DFT results

GeSi5N8 (space group Pm) / MACE-MPA-0 (machine-learned potential) / cell volume V: 152.7 Å³ / number of formula units Z: 1
SnPb2Mg3Se6 (space group C2/m) / GGA-PBE / cell volume V (Z = 2): 603.5 Å³
trigonal NbMoCN (space group #156) / GGA-PBEsol / cell volume V: 42.01 Å³ / number of formula units Z: 1 / volume per atom: 10.50 Å³
orthorhombic ZrTiO₄ (space group #18) / GGA-PBE / cell volume V: 139.5 Å³ / number of atoms in the cell: 12 / volume per atom: 11.63 Å³